{"formula": "S2 Zr1", "sg": "R-3m, #166", "xc": "r2SCAN+rVV10", "unit-cell volume (hexagonal axes, Z = 6) [Å³]": 415.7, "volume per atom [Å³]": 23.10}
{"formula": "Mo2 Re1 Se8 Ta1", "sg": "Pmm2, #25", "xc": "rVV10", "volume of the conventional unit cell (Z = 1) [Å³]": 257.0}
{"formula": "ZnSnO3", "sg": "R32", "xc": "MACE-MPA-0 (machine-learned potential)", "unit cell volume (hexagonal axes) [Å³]": 355.3, "number of atoms in the cell": 30}
{"formula": "Y2PdAg", "sg": "Fm-3m", "xc": "GGA-PBEsol", "unit cell volume (16 atoms) [Å³]": 348.9}
{"formula": "Al1 As4 Li1 Sn2", "sg": "I-4, #82", "xc": "r2SCAN+rVV10", "unit cell volume [Å³]": 403.7, "number of formula units Z": 2, "volume per atom [Å³]": 25.23}
{"formula": "Be1 Cd1 Se1 Te1", "sg": "R3m, #160", "xc": "GGA-PBEsol", "volume of the conventional unit cell (hexagonal axes) [Å³]": 300.6, "number of atoms in the cell": 12}
{"formula": "Al1 Ga1 N3 Sc1", "sg": "Imm2, #44", "xc": "PET-OMAD-S (machine-learned potential)", "unit cell volume [Å³]": 116.4, "number of atoms in the cell": 12, "volume per atom [Å³]": 9.700}
{"formula": "Cd4 S5 Zn1", "sg": "Imm2, #44", "xc": "GGA-PBEsol", "cell volume (20 atoms) [Å³]": 471.6}
{"formula": "Ga1 Ge2 In1 Sr2 Zn4", "sg": "Amm2, #38", "xc": "r²SCAN", "cell volume [Å³]": 420.2, "number of formula units Z": 2, "volume per atom [Å³]": 21.01}
{"formula": "O1 Ti3", "sg": "R32, #155", "xc": "GGA-PBEsol", "cell volume (hexagonal axes) [Å³]": 636.0, "number of formula units Z": 12}
{"formula": "Ba1 Ca2 Cu2 Si2", "sg": "R-3m, #166", "xc": "GGA-PBEsol", "unit cell volume (hexagonal axes, Z = 3) [Å³]": 539.1}
{"formula": "Al1 Ca1 Mg1 Zn2", "sg": "I-4m2, #119", "xc": "HSE", "cell volume V [Å³]": 212.2, "number of atoms in the cell": 10}
{"formula": "trigonal Te", "sg": "P3221, #154", "xc": "LDA", "volume of the conventional unit cell [Å³]": 96.29, "number of atoms in the cell": 3, "volume per atom [Å³]": 32.10}
{"formula": "O6 Sc2 Sn1 Zr1", "sg": "R3, #146", "xc": "r²SCAN", "unit-cell volume (hexagonal axes, 30 atoms) [Å³]": 385.8}
{"formula": "TlI", "sg": "Fm-3m", "xc": "r2SCAN+rVV10", "cell volume (8 atoms) [Å³]": 338.3}
{"formula": "Cu4 Ni1", "sg": "I4/m, #87", "xc": "PET-OMat-S (machine-learned potential)", "conventional cell volume (Z = 2) [Å³]": 115.3}